First-principles data

Sc4AuCu2Ga [R-3m] by DFT (r2SCAN) => a-axis lattice constant 4.671 Å, c lattice constant 22.94 Å, volumetric mass density 6.594 g/cc, average nearest-neighbor distance 2.824 Å
BaCdGa [P63/mmc], on the lattice of BaCdSn by DFT (r2SCAN) => frequency of the lowest Γ-point optical mode (negative values denote imaginary frequencies) 46.05 cm-1
Ag2CdZn3Ga2S8 [P1], holes by r2SCAN + SOC => peak τ-scaled power factor σS²/τ at room temperature 9.5 ×10¹⁰ W/(m K² s), peak τ-scaled power factor σS²/τ at 600 K 22 ×10¹⁰ W/(m K² s), peak τ-scaled power factor σS²/τ at 900 K 28 ×10¹⁰ W/(m K² s)
Ti4CoSi [P4/mcc] by DFT (r2SCAN) => calculated band gap Eg 0.00 eV
Fe7Pt [Im-3m] by DFT (r2SCAN) => dω_max/dP 3.3 cm-1/GPa, Gruneisen parameter of the highest phonon mode 2.10, smallest Gruneisen parameter of phonon modes at 50 cm-1 and above 1.35, bulk modulus 194 GPa
Y2Ta4Co3C3 [C2/c] by DFT (r2SCAN) => saturation magnetization 0.088 T, P(EF) 23 %
YBi2O4F [P4/mmm] by r2SCAN + SOC => S (undoped, τ ∝ 1/DOS, 900 K) -862 μV/K
TiMoPtNi [Pmmm] by DFT (PBEsol) => frequency of the lowest Γ-point optical mode (negative values denote imaginary frequencies) 134.4 cm-1, electron-phonon coupling constant λ 0.381, 300 K electron mean free path 5.849 nm
Ca2NiAg [Imma] by DFT (r2SCAN) => cell volume per atom 24.3 Å³/atom
HfZrMnRh [F-43m] by DFT (r2SCAN) => Hf 5d orbital occupancy per atom 3.0, occupied Hf 5d band centre relative to EF -2.65 eV, Zr 4d orbital occupancy per atom 3.0, occupied Zr 4d band centre relative to EF -2.66 eV, Mn 3d orbital occupancy per atom 6.0, occupied Mn 3d band centre relative to EF -1.33 eV
Pd12Sn3Ge [P4/mmm] by DFT (r2SCAN) => calculated band gap with SOC 0.00 eV
BaAl4O7 [Pmn21] by DFT (r2SCAN) => constant-volume specific heat capacity at 298 K 0.562 J/(g K)
Sc2CAs [P63/mmc] by SevenNet-l3i5 (machine-learned potential) => frequency of the lowest Γ-point optical mode (negative values denote imaginary frequencies) 99.92 cm-1
La2TiPd3Ge4 [P-4m2] by DFT (r2SCAN) => worst-axis ρ0λ 165 ×10⁻¹⁶ Ω m²
Zn5TeSe4 [I-4m2], Se-on-Zn antisite defect, site 4e at 0 0 0.19 by r2SCAN with HSE06 band edges => unpaired-spin count for q = +2 0.00, unpaired-spin count for q = +1 1, unpaired-spin count for q = 0 0.00, unpaired-spin count for q = -2 0.00
CTe2 [Pbcn], at 2 GPa by HSE06+D3(BJ) (remark: doubtful: it relaxed to a cell whose proportions differ from the given one's by over 8%) => calculated band gap Eg 0.00 eV
α-quartz SiO2 [P3_221], interstitial H atom paired with an Al dopant on a Si site by hybrid DFT (HSE06) (remark: Al_Si–H_i(-2) is lower with its parts further apart) => total magnetization for charge state q = -2 0 μB
Sr4Cu2O7 [P2_1/c], C dopant on an O site, site 4e at 0.0 0.51 0.77 by hybrid DFT (HSE06) (remark: further charges may be stable) => (2+/1+) double donor level above the valence band 0.77 eV, (2+/1+) double donor level below the conduction band 1.40 eV
RbMgBi [P4/nmm] by PET-OMat-S (machine-learned potential) => cell volume per atom 37.2 Å³/atom
TaMn4Ni15 [P4/mmm] by DFT (r2SCAN) => net spin moment with SOC 22.04 μB per formula unit
NaSnP [P6_3mc], at 600 K by r2SCAN+rVV10 => frequency below which phonons contribute 50% of κL 60 cm-1, frequency below which phonons contribute 90% of κL 87 cm-1
PdAg4Au3 [C2/m] by DFT (r2SCAN) => D(EF) 0.29 per eV per atom
MgGa2F6 [C2/c], (31-1) facet, terminated by F over 2 F, from the bulk band edges by hybrid DFT (HSE06) => surface electron affinity (EA) 3.12 eV
YNi2Sn2 [P4/nmm] by DFT (r2SCAN) => mean atoms-in-molecules (AIM) basin volume for Y 16.6 Å³, mean atoms-in-molecules (AIM) basin volume for Ni 16.7 Å³, mean atoms-in-molecules (AIM) basin volume for Sn 22.7 Å³